DFT results

Calculations on tetragonal ScNi2Zn in P4/mmm with r2SCAN meta-GGA yield a conventional cell volume (4 atoms) of 54.23 Å³.